At the DFT (r2SCAN) level, hexagonal AlNb3O6 (space group #193) shows a cell volume (Z = 2) of 218.4 Å³.

According to DFT (r2SCAN), monoclinic YLu3Sb2S2 (space group #8) has a conventional cell volume (16 atoms) of 382.8 Å³.

According to r²SCAN+rVV10, arsenopyrite-type RuSbS has a volume of the conventional unit cell (12 atoms) of 220.2 Å³.

According to DFT (r2SCAN), tetragonal potassium tetrabromopalladate(II) (space group #139) has a volume of the unit cell of 477.6 Å³ and a number of formula units Z of 2.

According to DFT (r2SCAN), trigonal KLiZnTe2 (space group #156) has a conventional cell volume of 147.2 Å³ and a number of atoms in the cell of 5.

At the PET-OMat-S (machine-learned potential) level, cubic Cs4NBr (space group #215) shows a volume of the conventional unit cell of 432.3 Å³ and a number of formula units Z of 1.

At the DFT (PBE) level, WMo (space group Cmmm) shows a conventional cell volume of 63.97 Å³ and a number of atoms in the cell of 4.

According to r²SCAN0, monoclinic lithium metagermanate (space group #12) has a cell volume V of 195.8 Å³ and a number of formula units Z of 4.

According to DFT (r2SCAN), Pd3Si4 (space group R-3m) has a unit cell volume (hexagonal axes) of 330.8 Å³, a number of atoms in the cell of 21 and a volume per atom of 15.75 Å³.

At the HSEsol level, orthorhombic cesium tetraiodoaluminate (space group #52) shows a unit cell volume (Z = 4) of 1152 Å³ and a volume per atom of 48.00 Å³.

At the r²SCAN+rVV10 level, orthorhombic K3PaTe4 (space group #65) shows a unit-cell volume of 613.0 Å³ and a number of atoms in the cell of 16.

At the r²SCAN+D3(BJ)-ATM level, tetragonal SrInAlSe4 (space group #125) shows a cell volume (14 atoms) of 397.6 Å³.

At the DFT (PBEsol) level, orthorhombic CaMg2Ir (space group #63) shows a unit cell volume of 345.7 Å³ and a number of formula units Z of 4.

According to DFT (r2SCAN), monoclinic CdGa2Te2Se2 (space group #5) has a unit-cell volume (Z = 2) of 412.6 Å³.

According to CAM-B3LYP, cubic NaSrAs (space group #216) has a unit cell volume (12 atoms) of 371.7 Å³ and a volume per atom of 30.97 Å³.

According to DFT (r2SCAN), tetragonal Ti4TaPt5 (space group #123) has a volume of the unit cell of 155.2 Å³ and a number of atoms in the cell of 10.